Simulation summary

crystal & space group & functional & result \\
\hline
SrHo$_2$Te$_3$ & P-3m1 & r²SCAN & RMS Fermi velocity v$_F$,rms 5.16 10⁵ m/s; ω$_p$,mid/ω$_p$,min 2.6 \\
Cu$_4$Zn$_3$Al & Im-3m & r²SCAN & RMS Fermi velocity v$_F$,rms 12.67 10⁵ m/s; plasma frequency ω$_p$ along a 8.32 eV; plasma frequency along the b axis 8.32 eV; c-axis plasma frequency 8.32 eV \\
Y$_3$AgAl$_3$ & C2/m & r²SCAN & RMS Fermi velocity v$_F$,rms 3.07 10⁵ m/s; plasma frequency ω$_p$ along a 2.50 eV; plasma frequency along the b axis 3.01 eV; c-axis plasma frequency 1.90 eV \\
Cu$_3$In$_2$ & P-3m1 & r²SCAN & RMS Fermi velocity v$_F$,rms 11.29 10⁵ m/s; plasma frequency ω$_p$ along a 7.16 eV; plasma frequency along the b axis 7.16 eV; c-axis plasma frequency 6.23 eV \\